DFT results

When Mg2VO3 (P-3m1) (at T = 600 K) is calculated with r2SCAN+U, the lattice thermal conductivity along the a axis is 15 W m-1 K-1, the κ_L along b is 15 W m-1 K-1 and the lattice thermal conductivity along [001] is 11 W m-1 K-1.
We ran r²SCAN on CsKF3 (P2_1/m) and found that its mean atomic volume is 21 Å³ per atom.
We ran r²SCAN on Li7TaO6 (R3) (at T = 300 K) and found that its wavenumber below which vibrational modes carry 50% of the heat current is 66 cm⁻¹ and its wavenumber below which vibrational modes carry 90% of the heat current is 123 cm⁻¹.
We ran r²SCAN on CePa8 (I4/mmm) and found that its n(Ce 5d) per atom summed over filled states is 2.4, its mean energy of the filled cerium 5d states measured from the Fermi level is -1.95 eV, its n(Ce 4f) per atom summed over filled states is 1.1, its mean energy of the filled cerium 4f states measured from the Fermi level is -0.81 eV, its n(Pa 6d) per atom summed over filled states is 2.8 and its mean energy of the filled protactinium 6d states measured from the Fermi level is -2.10 eV.
We ran SOGGA on Pd2NiAl3 (P4/mmm) and found that its electronic density of states near the Fermi level (within about 0.2 eV) is 0.362 states/eV per atom.
We ran r2SCAN+U on FeAs2O6 (C2/m) and found that its bulk elastic modulus is 163 GPa.
When BaVO3 (P1) is calculated with r2SCAN+U, the root-mean-square displacement of barium atoms along a at 298 K is 0.077 Å, the √⟨u_b²⟩ of Ba at 298 K is 0.076 Å, the u_rms,∥c(Ba, 298 K) is 0.087 Å, the root-mean-square displacement of vanadium atoms along a at 298 K is 0.070 Å, the √⟨u_b²⟩ of V at 298 K is 0.073 Å and the u_rms,∥c(V, 298 K) is 0.066 Å.
When Li2EuGeS4 (I-42m) is calculated with r²SCAN, the u_rms,∥c(Li, 298 K) is 0.174 Å, the 298 K rms displacement ⟨u_⊥c²⟩^(1/2) of lithium atoms is 0.125 Å, the u_rms,∥c(Eu, 298 K) is 0.101 Å, the 298 K rms displacement ⟨u_⊥c²⟩^(1/2) of europium atoms is 0.105 Å, the u_rms,∥c(Ge, 298 K) is 0.091 Å and the 298 K rms displacement ⟨u_⊥c²⟩^(1/2) of germanium atoms is 0.085 Å.
We ran r²SCAN on Pu2Al3Ge (R-3m) and found that its nearest-neighbour Al–Al distance is 2.74 Å, its minimum Al–Ge interatomic distance is 2.77 Å and its minimum Pu–Al interatomic distance is 3.22 Å.
We ran r²SCAN on Mg4NiSb (Immm) and found that its mean Bader atomic volume of magnesium is 8.4 Å³, its mean Bader atomic volume of nickel is 36.2 Å³ and its mean Bader atomic volume of antimony is 54.8 Å³.
We ran PET-OMat-S (machine-learned potential) on MoIr2Co (Ama2) (+2% axial strain in the [100] direction) and found that its strain energy is 7.365 meV/atom and its applied uniaxial stress (σ > 0 for tension) is 8.484 GPa.
When SiWO5 (C2/c) is calculated with revTPSS, the calculated max. energy gap near E_F is 2.619 eV and the calculated gap between the highest occupied and lowest unoccupied levels is 2.619 eV.
We ran r²SCAN on W5Mo (Cmmm) and found that its rigidity modulus is 156 GPa and its Young's modulus E is 401 GPa.
When Zr3PtGa3 (C2/m) is calculated with r²SCAN, the average Bader charge of Zr is 1.48 e, the average Bader charge of Pt is -1.77 e and the average Bader charge of Ga is -0.89 e.
We ran r2SCAN with HSE06 band edges on an aluminum-on-zinc substitution in wurtzite-stannite Cu2ZnSnS4 (growth conditions most conducive to defect formation) (remark: further charges may be stable) and found that its ΔE_f(q = +1) with the Fermi energy at the VBM is -0.16 eV.
We ran HSE06 on Ga on Hf's site next to Mg on Hf's site in HfZrO4 (Pc) (an ordered alloy) and found that its binding energy of the complex for (Ga_Hf–Mg_Hf)[−3] from Ga_Hf[−1] + Mg_Hf[−2] (positive means attraction) is -0.19 eV.
When a nitrogen-on-oxygen substitution in NaCl-type SrO (growth conditions most conducive to defect formation) is calculated with r2SCAN with HSE06 band edges, the ΔE_f(q = -1) with the Fermi energy at the VBM is 3.63 eV.
We ran r2SCAN+U on MgNiSnO4 (Imma) and found that its magnitude of the spin contribution to the nickel magnetic moment in the presence of SOC is 1.70 Bohr magnetons.
When Tl2Dy2NpS6 (C2/m) is calculated with r2SCAN+rVV10, the μ_net without 4f moments is 0.00 μB per formula unit.
We ran r²SCAN on CaMgMnN2 (P-3m1) and found that its calculated density is 3.80 g cm⁻³, its energy relative to competing phases is 44 meV/atom and its cohesive energy E_c is 4.17 eV/atom.
We ran r²SCAN on TiRh4 (I4/m) and found that its mean Bader atomic volume of titanium is 8.9 Å³ and its mean Bader atomic volume of rhodium is 15.2 Å³.
We ran r²SCAN on Co3ZnIn2 (P4/mmm) and found that its ΔE_f is 0.2 eV/atom.
When ordered Sr0.5Ca0.5S3 (C2) is calculated with r²SCAN, the effective mass of holes in a direction inclined at 13° to [10−1] is 0.63 m0, the hole effective mass along b is 0.92 m0 and the effective mass of holes in a direction inclined at 5° to [101] is 0.95 m0.
We ran r2SCAN+rVV10 on Y6CuBi2 (P-62m) and found that its n(Y 4d) per atom summed over filled states is 2.1, its mean energy of the filled yttrium 4d states measured from the Fermi level is -1.70 eV, its n(Cu 3d) per atom summed over filled states is 9.6, its mean energy of the filled copper 3d states measured from the Fermi level is -3.20 eV, its n(Bi 6s) per atom summed over filled states is 1.6 and its mean energy of the filled bismuth 6s states measured from the Fermi level is -11.51 eV.
When K2TaNbO6 (Cm) is calculated with LDA (remark: doubtful), the ΔE_f is -3.0 eV/atom.
We ran r2SCAN+rVV10 on Sc3OsC4 (Immm) and found that its rigidity modulus is 130 GPa and its Young's modulus E is 323 GPa.
We ran r²SCAN on Ba4Ir3NbO12 (R-3m) and found that its electric field gradient V_zz at Nb is 2.64 ×10²¹ V/m², its asymmetry parameter of the electric field gradient at Nb is 0.00, its absolute value of the nuclear quadrupole coupling constant of niobium is 20.4 MHz and its highest ν_NQR(Nb) is 3.40 MHz.
When BaGa2Al4 (Cmmm) is calculated with PBEsol, the ΔE_f is -0.2 eV/atom.
We ran r²SCAN on Rh3PdSn2 (Pmc2_1) and found that its average Bader charge of Rh is -0.45 e, its average Bader charge of Pd is -0.32 e and its average Bader charge of Sn is 0.83 e.
When P6_3/mmc Ti3Al(20-21) grown on F-43m CdS(110) is calculated with r2SCAN+rVV10, the minimum atom–atom distance between film and substrate is 2.35 Å and the interface dipole barrier is -0.27 eV.
When ZrNiZnAl (F-43m) is calculated with r²SCAN, the N(E_F) is 0.37 per eV per atom.
We ran r²SCAN on Sc3Zn4In2 (C2/m) and found that its average Bader charge of Sc is 1.50 e, its average Bader charge of Zn is -0.68 e and its average Bader charge of In is -0.89 e.